Calculated properties

Formula & Space group & Method & Result \\
\hline
Zn4FeScO7 & P63/mmc & r2SCAN+U & unit cell volume 302.4 Å³; number of formula units Z 2 \\
orthorhombic NiFe3B2 & No. 42 & GGA-PBEsol & volume of the unit cell 210.0 Å³; number of atoms in the cell 24 \\
trigonal Ge5As2Te8 & No. 164 & r2SCAN+D4 & unit cell volume (Z = 1) 404.1 Å³; volume per atom 26.94 Å³ \\
monoclinic TiZrPt2S4Se4 & No. 12 & rVV10 & cell volume (24 atoms) 521.3 Å³; volume per atom 21.72 Å³ \\